Simulation summary

Ta5W6Mo (space group Immm) was studied in r2SCAN, where its Ta-5d N(E<sub>F</sub>) per eV per Ta atom equals 0.38, its W-5d N(E<sub>F</sub>) per eV per W atom equals 0.51 and its Mo-4d N(E<sub>F</sub>) per eV per Mo atom equals 0.28. Within r2SCAN, TaNiP<sub>8</sub> (space group P-31c, No. 163) is found to have a Ta-5d N(E<sub>F</sub>) per eV per Ta atom of 1.60, a Ni-3d N(E<sub>F</sub>) per eV per Ni atom of 0.24 and a P-3p N(E<sub>F</sub>) per eV per P atom of 0.18. Ca8Rh2Ga (space group Cm) was studied in r2SCAN, where its Ca-3d N(E<sub>F</sub>) per eV per Ca atom equals 0.57, its Rh-4d N(E<sub>F</sub>) per eV per Rh atom equals 0.24, its Ga-4s N(E<sub>F</sub>) per eV per Ga atom equals 0.021 and its Ga-4p N(E<sub>F</sub>) per eV per Ga atom equals 1.46. Within r2SCAN, ScHfNi<sub>2</sub>Sb<sub>2</sub> (space group I-42d, No. 122) is found to have a Sc-3d N(E<sub>F</sub>) per eV per Sc atom of 0.53, a Hf-5d N(E<sub>F</sub>) per eV per Hf atom of 0.63, a Ni-3d N(E<sub>F</sub>) per eV per Ni atom of 0.31, a Sb-5s N(E<sub>F</sub>) per eV per Sb atom of 0.010 and a Sb-5p N(E<sub>F</sub>) per eV per Sb atom of 0.15.